r2SCAN+rVV10 gives I-42d CdGeAs2(100) on P42/mbc PdSe(001) a work of separation of 1.08 J/m², a shortest distance across of 2.35 Å and an interface dipole of -0.456 eV.

r2SCAN+rVV10 gives a CdSe (110) (F-43m)/KBiS2 (10-14) (R-3m) junction a work of separation of 0.45 J/m², a shortest distance across of 2.58 Å and an interface dipole of 1.16 eV.

r2SCAN+rVV10 predicts that a NbAs2 (20-1) (C2/m)/CuAlSe2 (101) (I-42d) junction (remark: this method failed a lab check: work of separation) has a work of separation of 0.90 J/m².

r2SCAN+rVV10 gives a Pt (100) (Fm-3m)/SrS (100) (Fm-3m) junction (remark: this method failed a lab check: work of separation) a work of separation of 1.73 J/m².